First-principles data

Calculations on fluorite-type platinum dialuminide (Fm-3m, No. 225) with PET-OMat-S (machine-learned potential) yield a volume of the conventional unit cell (12 atoms) of 211.5 Å³ and a volume per atom of 17.63 Å³.
With r²SCAN+U, we obtain for RbNi2CoO6 (P-31m, No. 162) a volume of the conventional unit cell (Z = 1) of 135.2 Å³ and a volume per atom of 13.52 Å³.
Calculations on potassium hexafluorobromate (R-3m, No. 166) with r²SCAN yield a volume of the conventional unit cell (hexagonal axes, Z = 3) of 362.6 Å³.
Calculations on scandium tantalate (Cmmm, No. 65) with revTPSS yield a volume of the conventional unit cell of 144.9 Å³, a number of atoms in the cell of 12 and a volume per atom of 12.08 Å³.
Calculations on In3Al2GaAs3Sb3 (P31m, No. 157) with PET-OMat-S (machine-learned potential) yield a volume of the conventional unit cell of 358.7 Å³ and a number of atoms in the cell of 12.
With r²SCAN+U+rVV10, we obtain for MoS2Br12 (C2/m) a volume of the conventional unit cell (Z = 2) of 1082 Å³.
With PET-MAD-S 1.6 (machine-learned potential), we obtain for Nb2Rh5Pt5 (C2/m, No. 12) a volume of the conventional unit cell (24 atoms) of 358.6 Å³ and a volume per atom of 14.94 Å³.
With HSE06, we obtain for Si7Se12S2 (C2, No. 5) a volume of the conventional unit cell (42 atoms) of 1904 Å³.
With r²SCAN, we obtain for NiRh5Ir6 (Immm, No. 71) a volume of the conventional unit cell (Z = 2) of 329.8 Å³ and a volume per atom of 13.74 Å³.
Calculations on TiNbCo4Al2 (P4/mmm, No. 123) with GGA-PBEsol yield a volume of the conventional unit cell of 98.99 Å³ and a number of formula units Z of 1.
With r²SCAN, we obtain for La3Sc2Ga3O12 garnet a volume of the conventional unit cell of 2126 Å³, a number of atoms in the cell of 160 and a volume per atom of 13.29 Å³.
Calculations on Sc2TiB6 (P6/mmm, No. 191) with GGA-PBEsol yield a volume of the conventional unit cell of 83.73 Å³ and a number of formula units Z of 1.